| Formula | Symmetry | Case | Theory | Remark | Surface energy [J/m^2] |
|---|---|---|---|---|---|
| AuSn₂ | C2/c | (001) surface, 4.3 Å thick film | r²SCAN+SOC | doubtful: it includes the strain energy of another functional's geometry | 0.55 |
| ErNiIr | Imma | (101) surface, NM calculation | r2SCAN | - | 2.03 |
| Cs2RbYBr6 | Fm-3m | (331) surface | r2SCAN | perhaps lowered by a distortion | 0.16 |
| Bi₅Ir₂O₁₂ | C2/m | (101̄) surface | r2SCAN | - | 0.36 |
| Mn₆Co₅Ge | Cmmm | (010) surface | r2SCAN | - | 2.00 |
| PdGeF₆ | R3̄ | (0001) surface, terminated by half a plane of Pd over 3 F | r2SCAN | - | 0.69 |
| Na₃Ca₂BiO₆ | Fddd | (010) surface, terminated by O over Na₃Ca₂BiO₄ | r2SCAN | - | 0.76 |
| Nb₁₂SnGe₃ | P1̄ | (110) surface | r2SCAN | - | 1.71 |
| CuPt2F12 | P-1 | (016) surface, ending in 2 F (out of CuPt2F12) over PtF4 (out of CuPt2F12), CuPtF8 (out of CuPt2F12), CuPt2F10 (out of CuPt2F12) and CuPt2F12 | r²SCAN+rVV10 | The work function lies outside the usual range, so it may be wrong | 0.25 |
| Ba₄BiSbO | I4mm | (110) surface | r²SCAN+rVV10 | - | 0.58 |
| YbMo₆Se₈ | R3̄ | (101̄1) surface, terminated by half a plane of Yb over Se | r2SCAN | - | 0.40 |
| Nb5Ge3 | I4/mcm | (101) surface, ending in Nb over Ge | r2SCAN | - | 1.94 |
| Ba3Au4In4 | Immm | (001) surface, ending in Au over 2 In | r2SCAN | - | 0.67 |
| Ca₃Zr₂O₇ | Cmcm | (100) surface | r²SCAN+rVV10 | perhaps lowered by a distortion | 1.30 |
| TaSn₂ | P6₂22 | (112̄0) surface, 3.6 Å thick film | r2SCAN | - | 1.00 |
| Zr₃CoGe₂ | Pnma | (100) surface, 5.3 Å thick film | HSE06 | doubtful: it includes the strain energy of another functional's geometry | 1.88 |
| AgCuZn₂ | I4̄m2 | (100) surface, 5.6 Å thick film | PBEsol | - | 1.32 |
| YZnSi | P6₃/mmc | (112̄4) surface | r2SCAN | - | 1.39 |
| Ag₂PdP₂O₇ | C2/c | (110) surface, terminated by O (out of 3 O) over O, AgP, O, 2 O (out of 3 O) and P | r2SCAN | - | 0.44 |
| Zr₃P | P4₂/n | (100) surface, terminated by Zr over P | r2SCAN | - | 1.97 |
| La₆Mg₅Ti₅O₂₄ | P1̄ | (101) surface | r2SCAN | - | 1.22 |
| InSn₂Br₅ | I4/mcm | (111) surface | r²SCAN+rVV10 | - | 0.25 |
| VN | P6₃/mmc | (202̄3) surface | r2SCAN | - | 2.58 |
| MnAu8 | I4/mmm | (211) surface | r²SCAN+rVV10 | - | 1.38 |